formula; space group; case; functional; V/N [Å3/atom]
Sr4AsN4; C2; -; r2SCAN+rVV10; 20.1
NaSrP3O9; P-1; -; r2SCAN meta-GGA; 13.2
Ca2AlRuO6; P4/mmm; -; r2SCAN meta-GGA; 10.9
Bi3Mn2O7; Cm; -; r2SCAN+U; 14.2
Mg2Hg2S3Se; R3m; -1% biaxial strain in the (11-20) plane; DFT (PBEsol); 24.5
Fr3Ca2I2Br5; I4/mmm; -; r2SCAN+rVV10; 41.0
Lu2IrNi3; R-3m; -; SevenNet-0 (machine-learned potential); 15.4
MoNi4Ru; Cmcm; -; r2SCAN meta-GGA; 11.7